Simulation summary

According to r2SCAN, NbPtGa (F-43m) has a S_vib at 50 K of 7.5 J/(mol K), a S_vib at 100 K of 29.1 J/(mol K), a S_vib at 200 K of 68.7 J/(mol K), a S_vib at 298 K of 95.7 J/(mol K), a S_vib at 600 K of 146.4 J/(mol K) and a S_vib at 1000 K of 184.2 J/(mol K).
At the r2SCAN level, monoclinic BaGdF5 (No. 15) shows a S_vib at 50 K of 18.2 J/(mol K), a S_vib at 100 K of 59.5 J/(mol K), a S_vib at 200 K of 139.3 J/(mol K), a S_vib at 298 K of 198.8 J/(mol K), a S_vib at 600 K of 313.6 J/(mol K) and a S_vib at 1000 K of 401.1 J/(mol K).
At the r2SCAN level, tetragonal TiBe12 shows a S_vib at 50 K of 1 J/(mol K), a S_vib at 100 K of 10 J/(mol K), a S_vib at 200 K of 62 J/(mol K), a S_vib at 298 K of 130 J/(mol K), a S_vib at 600 K of 306 J/(mol K) and a S_vib at 1000 K of 459 J/(mol K).
At the r²SCAN+U level, ZnCrP2O7 (P-1) shows a S_vib at 50 K of 12 J/(mol K), a S_vib at 100 K of 47 J/(mol K), a S_vib at 200 K of 122 J/(mol K), a S_vib at 298 K of 186 J/(mol K), a S_vib at 600 K of 333 J/(mol K) and a S_vib at 1000 K of 461 J/(mol K).